Computed values

YRhZn (P-62m) was studied in r2SCAN, where its mean Y Bader volume equals 15.1 Å3, its mean Rh Bader volume equals 24.5 Å3 and its mean Zn Bader volume equals 16.6 Å3.
Within r2SCAN, CoAsP (P2_1/c) is found to have a mean Co Bader volume of 10.3 Å3, a mean As Bader volume of 16.8 Å3 and a mean P Bader volume of 15.2 Å3.
Within r2SCAN, BaMg4Ga (Pmma) is found to have a mean Ba Bader volume of 32.8 Å3, a mean Mg Bader volume of 19.1 Å3 and a mean Ga Bader volume of 54.8 Å3.
V4Mo3Pd (P4/mmm) was studied in r2SCAN, where its mean V Bader volume equals 10.6 Å3, its mean Mo Bader volume equals 17.6 Å3 and its mean Pd Bader volume equals 18.8 Å3.
CoS (C2/m) was studied in r2SCAN+rVV10, where its mean Co Bader volume equals 11.2 Å3 and its mean S Bader volume equals 21.9 Å3.
Ti5Pt4Ga (P4/mmm) was studied in r2SCAN, where its mean Ti Bader volume equals 10.2 Å3, its mean Pt Bader volume equals 21.0 Å3 and its mean Ga Bader volume equals 19.7 Å3.
BaAg2Sn (R-3m) was studied in r2SCAN, where its mean Ba Bader volume equals 30.2 Å3, its mean Ag Bader volume equals 25.6 Å3 and its mean Sn Bader volume equals 33.0 Å3.
Fe3Ni2Rh (Cmmm) was studied in r2SCAN, where its mean Fe Bader volume equals 10.7 Å3, its mean Ni Bader volume equals 12.0 Å3 and its mean Rh Bader volume equals 15.6 Å3.
CrGeOS (Cm) was studied in r2SCAN, where its mean Cr Bader volume equals 12.4 Å3, its mean Ge Bader volume equals 18.5 Å3, its mean O Bader volume equals 14.4 Å3 and its mean S Bader volume equals 25.2 Å3.
Within r2SCAN, BaMg2MnH8 (P-3m1) is found to have a mean Ba Bader volume of 26.4 Å3, a mean Mg Bader volume of 5.6 Å3, a mean Mn Bader volume of 11.5 Å3 and a mean H Bader volume of 9.7 Å3.
Within r2SCAN+rVV10, InHfSe2 (R3m) is found to have a mean In Bader volume of 30.5 Å3, a mean Hf Bader volume of 13.2 Å3 and a mean Se Bader volume of 28.7 Å3.
Within r2SCAN+U, CaYV2O6 (P2_1) is found to have a mean Ca Bader volume of 11.2 Å3, a mean Y Bader volume of 11.9 Å3, a mean V Bader volume of 7.2 Å3 and a mean O Bader volume of 12.1 Å3.
Rb2Mg5Sb4 (Cmcm) was studied in r2SCAN+rVV10, where its mean Rb Bader volume equals 29.7 Å3, its mean Mg Bader volume equals 7.9 Å3 and its mean Sb Bader volume equals 58.7 Å3.
Within r2SCAN, Ti5NbAl2 (I4/mmm) is found to have a mean Ti Bader volume of 13.6 Å3, a mean Nb Bader volume of 24.8 Å3 and a mean Al Bader volume of 21.2 Å3.
Within r2SCAN+rVV10, C9H9N3O2 (P-1) is found to have a mean C Bader volume of 9.4 Å3, a mean H Bader volume of 6.0 Å3, a mean O Bader volume of 16.4 Å3 and a mean N Bader volume of 10.5 Å3.
Within r2SCAN, LaY7O12 (I212121) is found to have a mean La Bader volume of 19.2 Å3, a mean Y Bader volume of 13.0 Å3 and a mean O Bader volume of 16.4 Å3.
Within r2SCAN, SrIr4Sn6 (I-42m) is found to have a mean Sr Bader volume of 18.1 Å3, a mean Ir Bader volume of 23.1 Å3 and a mean Sn Bader volume of 21.6 Å3.
Within r2SCAN, FrRb5Zn2O5 (Cm) is found to have a mean Fr Bader volume of 40.4 Å3, a mean Rb Bader volume of 26.1 Å3, a mean Zn Bader volume of 15.1 Å3 and a mean O Bader volume of 18.9 Å3.
Sc5Ge2Bi (I4/mcm) was studied in r2SCAN, where its mean Sc Bader volume equals 13.9 Å3, its mean Ge Bader volume equals 30.0 Å3 and its mean Bi Bader volume equals 41.5 Å3.
Within r2SCAN, Zr3IrPd (Cmcm) is found to have a mean Zr Bader volume of 15.7 Å3, a mean Ir Bader volume of 26.1 Å3 and a mean Pd Bader volume of 21.1 Å3.
Within r2SCAN+rVV10, Ba3ScTe5 (P6_3/mcm) is found to have a mean Ba Bader volume of 27.7 Å3, a mean Sc Bader volume of 11.8 Å3 and a mean Te Bader volume of 42.6 Å3.
Within r2SCAN+rVV10, Cs3LaBr6 (C2/c) is found to have a mean Cs Bader volume of 39.6 Å3, a mean La Bader volume of 21.6 Å3 and a mean Br Bader volume of 43.4 Å3.
Within r2SCAN, Ba2Ir3O10 (C2/m) is found to have a mean Ba Bader volume of 21.8 Å3, a mean Ir Bader volume of 11.1 Å3 and a mean O Bader volume of 11.9 Å3.
Within r2SCAN+rVV10, RaSrSiS4 (P2_1/m) is found to have a mean Ra Bader volume of 30.9 Å3, a mean Sr Bader volume of 18.7 Å3, a mean Si Bader volume of 5.4 Å3 and a mean S Bader volume of 32.0 Å3.